First-principles data

Calculations on AgRhS2 (R-3m) with r²SCAN yield an absolute value of eQV_zz/h at the sulfur nucleus of 3.14 MHz and a highest zero-field quadrupole resonance frequency of the S nuclei of 1.57 MHz.